PET-OMat-S (machine-learned potential) predicts that rhombohedral Al<sub>3</sub>AgZr<sub>2</sub> [R-3m, no. 166] has a volume of the conventional unit cell (hexagonal axes) of 324.5 Å³ and a number of atoms in the cell of 18.